DFT results

[strained cells' levels (r2SCAN, without spin-orbit coupling)] LiSrP (space group P6₃/mmc), temperature: 600, bands: hse06, carriers: electrons, doping: 19: deformation potential constant E_1 for electrons = 3.1 eV
[strained cells' levels (r2SCAN, without spin-orbit coupling)] Y2CI2 (space group P-3m1), temperature: 300, bands: hse06, carriers: electrons, doping: 19: deformation potential constant E_1 for electrons = 2.9 eV
[r2SCAN] sulvanite-type copper vanadium telluride, temperature: 300, carriers: electrons, doping: 19: deformation potential constant E_1 for electrons = 1.3 eV, electronic dielectric constant supplied to AMSET = 10.1, AMSET input static dielectric constant ε_0 = 10.9, effective energy of the polar optical phonons = 13 meV, longitudinal elastic modulus (AMSET input) = 61 GPa
[strained cells' levels (r2SCAN, without spin-orbit coupling)] sulvanite copper niobium selenide (space group P4̄3m): deformation potential constant E_1 for electrons = 2.4 eV